Simulation summary

compound  theory  remark  result
ZrSeS/PtSeTe heterobilayer  HSE06 with r2SCAN's spin-orbit shift  unreliable, as it has next to no gap  theoretical E_g(PtSeTe) 1.13 eV; theoretical E_g(ZrSeS) 1.38 eV
WSTe/BiTeCl heterobilayer  HSE06 with r2SCAN's spin-orbit shift  unreliable, as it has next to no gap  theoretical E_g(BiTeCl) 1.54 eV; theoretical E_g(WSTe) 1.65 eV
PtSeS on WS2  HSE06 with r2SCAN's spin-orbit shift  -  theoretical E_g(WS2) 2.04 eV; theoretical E_g(PtSeS) 2.11 eV
AlOCl on PtSTe  HSE06 with r2SCAN's spin-orbit shift  -  theoretical E_g(PtSTe) 1.23 eV; theoretical E_g(AlOCl) 7.51 eV